DFT results

crystal  space group  method  r2SCAN gap without SOC [eV]
As1 Ca1 Cu1  P6$_3$/mmc, #194  DFT-r2SCAN  0.12
BaPb4S5  Immm  DFT-r2SCAN  1.34
C$_9$H$_6$N$_{12}$S$_4$Zn$_4$  R3m, #160  DFT-r2SCAN  3.96
Cs1 K1 O3 Pb1  Cmcm, #63  DFT-r2SCAN  1.80